Simulation summary

B₂CO (Pmn2₁) by r²SCAN -> bulk modulus 192 GPa
Si₃As₄ (P2₁/m) by r²SCAN -> bulk modulus 17 GPa
Ga₂ZrMg (P4/mmm) by r²SCAN -> bulk modulus 93 GPa
BiCsTe₂ (R3m) by HSE -> bulk modulus 26 GPa
AlGa₂Ir₂NiTi₃ (Amm2) by r²SCAN -> bulk modulus 187 GPa
RhIr4 (I4/m) by r²SCAN -> bulk modulus 361 GPa
In₂Hg₂S (R3̄m) by r²SCAN -> bulk modulus 36 GPa
InGaBaS₄ (P4/nbm) by GGA-PBEsol -> bulk modulus 33 GPa
CoFe₃ (Imma) by r²SCAN -> bulk modulus 195 GPa
RhRuBaGe₂ (I4̄m2) by r²SCAN -> bulk modulus 70 GPa
Ga₃RhSc₃ (C2/m) by r²SCAN -> bulk modulus 95 GPa
GaPd (Pm3̄m) by PET-OMAD-S (machine-learned potential) -> bulk modulus 145 GPa
NiVGe (Pnma) by r²SCAN -> bulk modulus 156 GPa
L12 Co₃Pt by EAM (force field) -> bulk modulus 193 GPa
GaRh₃Sc₂ (P3̄m1) by GGA-PBEsol -> bulk modulus 172 GPa
PdCo₂ (P3̄m1) by r²SCAN -> bulk modulus 205 GPa
YNiZnGe2 (I-4m2) by r²SCAN -> bulk modulus 111 GPa
Ag₃SiP₇ (P2₁/m) by r²SCAN -> bulk modulus 80 GPa
Rb3NaSrCl6 (R-3c) by r2SCAN+rVV10 -> bulk modulus 18 GPa
MoZr₂Si₂ (P4/mbm) by r²SCAN -> bulk modulus 172 GPa
In₂₇Rb₈Sb₁₉ (R3) by r2SCAN+rVV10 -> bulk modulus 36 GPa
BaLa2Au6 (P6/mmm) by r²SCAN -> bulk modulus 72 GPa
AlGaMgO₄ (P4₁22) by r²SCAN -> bulk modulus 205 GPa
Bi2MgO6 (P-31m) by r2SCAN+rVV10 -> bulk modulus 57 GPa